[DFT-r2SCAN] monoclinic Na3AlS3 (#14): electric field gradient Vzz at Al = 1.66 ×10²¹ V/m², η of the EFG at Al = 0.52, abs(CQ) for Al = 5.87 MHz, highest Al NQR frequency = 1.68 MHz
[r2SCAN+rVV10] Y4Bi3Te (I4/mmm): electric field gradient Vzz at Te = -0.16 ×10²¹ V/m², η of the EFG at Te = 0.00
[DFT-r2SCAN] tetragonal Sr2Pt3CuZn4 (#115): electric field gradient Vzz at Sr = 1.88 ×10²¹ V/m², η of the EFG at Sr = 0.99, abs(CQ) for Sr = 13.9 MHz, highest Sr NQR frequency = 2.12 MHz, electric field gradient Vzz at Cu = 4.85 ×10²¹ V/m², η of the EFG at Cu = 0.00
[DFT-r2SCAN] orthorhombic HoAsSe (#62): electric field gradient Vzz at As = -32.0 ×10²¹ V/m², η of the EFG at As = 0.19, abs(CQ) for As = 240 MHz, highest As NQR frequency = 121 MHz, electric field gradient Vzz at Se = -4.03 ×10²¹ V/m², η of the EFG at Se = 0.28
[DFT-r2SCAN] orthorhombic Y3Zn3Ge2 (#63): electric field gradient Vzz at Ge = 4.89 ×10²¹ V/m², η of the EFG at Ge = 0.21, abs(CQ) for Ge = 23.2 MHz, highest Ge NQR frequency = 3.85 MHz
[DFT-r2SCAN] monoclinic Hf2TiNi3PdAs4 (#6): electric field gradient Vzz at Ti = -1.68 ×10²¹ V/m², η of the EFG at Ti = 0.69, abs(CQ) for Ti = 10.1 MHz, highest Ti NQR frequency = 2.05 MHz
[r2SCAN+rVV10] monoclinic Pd2IrTe6 (#12): electric field gradient Vzz at Pd = 2.55 ×10²¹ V/m², η of the EFG at Pd = 0.35, abs(CQ) for Pd = 40.7 MHz, highest Pd NQR frequency = 11.9 MHz
[DFT-r2SCAN] C15 LaRh2 (Fd-3m): electric field gradient Vzz at La = 0.00 ×10²¹ V/m², electric field gradient Vzz at Rh = -8.30 ×10²¹ V/m², η of the EFG at Rh = 0.00
[DFT-r2SCAN] orthorhombic Sr2Ru5B4 (#69): electric field gradient Vzz at Sr = -8.58 ×10²¹ V/m², η of the EFG at Sr = 0.83, abs(CQ) for Sr = 63.3 MHz, highest Sr NQR frequency = 9.94 MHz, electric field gradient Vzz at B = 0.88 ×10²¹ V/m², η of the EFG at B = 0.33
[DFT-r2SCAN] monoclinic Sr3PdIn3 (#12): electric field gradient Vzz at Pd = -5.88 ×10²¹ V/m², η of the EFG at Pd = 0.16, abs(CQ) for Pd = 93.8 MHz, highest Pd NQR frequency = 28.0 MHz
[r2SCAN+rVV10] tetragonal In2GaAs3 (#119): electric field gradient Vzz at In = -1.90 ×10²¹ V/m², η of the EFG at In = 0.56, abs(CQ) for In = 35.4 MHz, highest In NQR frequency = 5.75 MHz, electric field gradient Vzz at Ga = 1.84 ×10²¹ V/m², η of the EFG at Ga = 0.00
[DFT-r2SCAN] trigonal MgAg2ZnGa (#156): electric field gradient Vzz at Mg = 2.52 ×10²¹ V/m², η of the EFG at Mg = 0.00, abs(CQ) for Mg = 12.1 MHz, highest Mg NQR frequency = 3.64 MHz, electric field gradient Vzz at Zn = -6.21 ×10²¹ V/m², η of the EFG at Zn = 0.00
[r2SCAN+U] triclinic CrV3Sb2(PO4)6 (#1): electric field gradient Vzz at Cr = 0.79 ×10²¹ V/m², η of the EFG at Cr = 0.38, abs(CQ) for Cr = 2.85 MHz, highest Cr NQR frequency = 1.46 MHz
[DFT-r2SCAN] Sr3Ag2Sn (Cmmm): electric field gradient Vzz at Ag = -2.44 ×10²¹ V/m², η of the EFG at Ag = 0.07, electric field gradient Vzz at Sn = 12.1 ×10²¹ V/m², η of the EFG at Sn = 0.05
[r2SCAN+rVV10] tetragonal MnInAlTe4 (#82): electric field gradient Vzz at Te = -27.4 ×10²¹ V/m², η of the EFG at Te = 0.71
[DFT-r2SCAN] Sc5CoAl4 (P4/mmm): electric field gradient Vzz at Co = 0.24 ×10²¹ V/m², η of the EFG at Co = 0.00, abs(CQ) for Co = 2.43 MHz, highest Co NQR frequency = 0.521 MHz
[r2SCAN+rVV10] tetragonal Fr4PoSe (#123): electric field gradient Vzz at Fr = 6.89 ×10²¹ V/m², η of the EFG at Fr = 0.47, electric field gradient Vzz at Po = 3.53 ×10²¹ V/m², η of the EFG at Po = 0.00, electric field gradient Vzz at Se = -0.72 ×10²¹ V/m², η of the EFG at Se = 0.00
[DFT-r2SCAN] tetragonal SrVHO2 (#123): electric field gradient Vzz at H = 1.04 ×10²¹ V/m², η of the EFG at H = 0.00, abs(CQ) for H = 0.072 MHz, highest H NQR frequency = 0.054 MHz
[DFT-r2SCAN] hexagonal Ca3CoN3 (#176): electric field gradient Vzz at Ca = 4.46 ×10²¹ V/m², η of the EFG at Ca = 0.06, abs(CQ) for Ca = 4.40 MHz, highest Ca NQR frequency = 0.943 MHz, electric field gradient Vzz at Co = 10.9 ×10²¹ V/m², η of the EFG at Co = 0.00
[DFT-r2SCAN] rhombohedral CaPd2Ga (#166): electric field gradient Vzz at Ca = -3.32 ×10²¹ V/m², η of the EFG at Ca = 0.00, abs(CQ) for Ca = 3.28 MHz, highest Ca NQR frequency = 0.702 MHz, electric field gradient Vzz at Pd = 8.20 ×10²¹ V/m², η of the EFG at Pd = 0.00
[DFT-r2SCAN] La4NiSn8 (Pmm2): electric field gradient Vzz at Ni = 1.47 ×10²¹ V/m², η of the EFG at Ni = 0.92, abs(CQ) for Ni = 5.78 MHz, highest Ni NQR frequency = 3.27 MHz
[DFT-r2SCAN] tetragonal K2BaPa2O7 (#139): electric field gradient Vzz at K = -1.54 ×10²¹ V/m², η of the EFG at K = 0.00, abs(CQ) for K = 2.24 MHz, highest K NQR frequency = 1.12 MHz, electric field gradient Vzz at Ba = -0.77 ×10²¹ V/m², η of the EFG at Ba = 0.00
[DFT-r2SCAN] cubic Nb3Co2Si (#227): electric field gradient Vzz at Nb = -8.74 ×10²¹ V/m², η of the EFG at Nb = 0.61, abs(CQ) for Nb = 67.6 MHz, highest Nb NQR frequency = 10.9 MHz, electric field gradient Vzz at Co = 0.02 ×10²¹ V/m², electric field gradient Vzz at Si = -0.48 ×10²¹ V/m²
[DFT-r2SCAN] hexagonal La2Mg6Ge3 (#189): electric field gradient Vzz at La = -5.14 ×10²¹ V/m², η of the EFG at La = 0.00, abs(CQ) for La = 25.6 MHz, highest La NQR frequency = 5.49 MHz, electric field gradient Vzz at Ge = -2.43 ×10²¹ V/m², η of the EFG at Ge = 0.52